Compound, Space group, Functional, Unit cell volume [Å³], Number of formula units Z
Hf3TiAlSi3, Pm, PET-OMAD-S (machine-learned potential), 133.8, 1